First-principles data

La4Zn3Ga (space group R-3m); r2SCAN (remark: metallic, and in good metals electrons carry most of the heat); B/G ratio 1.91; compressional wave velocity 3.63 km/s; transverse acoustic velocity 2.02 km/s; vm 2.25 km/s; θ_Debye 224 K; theoretical minimum κL 0.48 W m-1 K-1
SmMoO4Br (space group P-1); r2SCAN; B/G ratio 2.73; compressional wave velocity 4.10 km/s; transverse acoustic velocity 2.03 km/s; vm 2.28 km/s; θ_Debye 257 K; theoretical minimum κL 0.65 W m-1 K-1
MgRuRhGe (space group F-43m); r2SCAN (remark: metallic, and in good metals electrons carry most of the heat); B/G ratio 1.94; compressional wave velocity 5.97 km/s; transverse acoustic velocity 3.30 km/s; vm 3.67 km/s; θ_Debye 457 K; theoretical minimum κL 1.2 W m-1 K-1
Ti4WBi2 (space group I4/mcm); r2SCAN (remark: metallic, and in good metals electrons carry most of the heat); B/G ratio 1.64; compressional wave velocity 3.95 km/s; transverse acoustic velocity 2.29 km/s; vm 2.54 km/s; θ_Debye 274 K; theoretical minimum κL 0.62 W m-1 K-1
Fe7(PO4)6 (space group P-1); r2SCAN+U; B/G ratio 2.09; compressional wave velocity 7.13 km/s; transverse acoustic velocity 3.85 km/s; vm 4.30 km/s; θ_Debye 572 K; theoretical minimum κL 1.6 W m-1 K-1
Y2Pd2Sn (space group P4/mbm); r2SCAN (remark: metallic, and in good metals electrons carry most of the heat); B/G ratio 2.89; compressional wave velocity 4.25 km/s; transverse acoustic velocity 2.07 km/s; vm 2.33 km/s; θ_Debye 247 K; theoretical minimum κL 0.60 W m-1 K-1
Nb4AgSnC2 (space group P-6m2); r2SCAN (remark: metallic, and in good metals electrons carry most of the heat); B/G ratio 2.49; compressional wave velocity 5.56 km/s; transverse acoustic velocity 2.84 km/s; vm 3.19 km/s; θ_Debye 380 K; theoretical minimum κL 1.0 W m-1 K-1
Ba2LaVO6 (space group Fm-3m); r2SCAN; B/G ratio 2.68; compressional wave velocity 5.80 km/s; transverse acoustic velocity 2.90 km/s; vm 3.25 km/s; θ_Debye 390 K; theoretical minimum κL 1.1 W m-1 K-1
ScZrPd2Sn2 (space group R3m); r2SCAN (remark: metallic, and in good metals electrons carry most of the heat); B/G ratio 2.56; compressional wave velocity 4.81 km/s; transverse acoustic velocity 2.44 km/s; vm 2.73 km/s; θ_Debye 292 K; theoretical minimum κL 0.70 W m-1 K-1
HgIn4As4Se (space group R3m); r2SCAN+rVV10; B/G ratio 2.33; compressional wave velocity 3.88 km/s; transverse acoustic velocity 2.03 km/s; vm 2.27 km/s; θ_Debye 222 K; theoretical minimum κL 0.48 W m-1 K-1
Sc2Pt2In (space group Immm); r2SCAN (remark: metallic, and in good metals electrons carry most of the heat); B/G ratio 3.15; compressional wave velocity 4.23 km/s; transverse acoustic velocity 2.00 km/s; vm 2.25 km/s; θ_Debye 250 K; theoretical minimum κL 0.64 W m-1 K-1
VAgAl2 (space group P4/mmm); r2SCAN (remark: metallic, and in good metals electrons carry most of the heat); B/G ratio 1.86; compressional wave velocity 5.95 km/s; transverse acoustic velocity 3.33 km/s; vm 3.70 km/s; θ_Debye 445 K; theoretical minimum κL 1.1 W m-1 K-1
BaAlSiF (space group P4/nmm); r2SCAN; B/G ratio 1.78; compressional wave velocity 4.89 km/s; transverse acoustic velocity 2.77 km/s; vm 3.08 km/s; θ_Debye 328 K; theoretical minimum κL 0.74 W m-1 K-1
Nb5Pt (space group Cmmm); r2SCAN (remark: metallic, and in good metals electrons carry most of the heat); B/G ratio 2.90; compressional wave velocity 5.27 km/s; transverse acoustic velocity 2.56 km/s; vm 2.88 km/s; θ_Debye 330 K; theoretical minimum κL 0.86 W m-1 K-1
Rh3CuIn2 (space group P4/mmm); r2SCAN (remark: metallic, and in good metals electrons carry most of the heat); B/G ratio 2.49; compressional wave velocity 5.06 km/s; transverse acoustic velocity 2.59 km/s; vm 2.90 km/s; θ_Debye 348 K; theoretical minimum κL 0.93 W m-1 K-1
RbY(TeO3)2 (space group Pnma); r2SCAN; B/G ratio 1.29; compressional wave velocity 3.40 km/s; transverse acoustic velocity 2.10 km/s; vm 2.31 km/s; θ_Debye 262 K; theoretical minimum κL 0.61 W m-1 K-1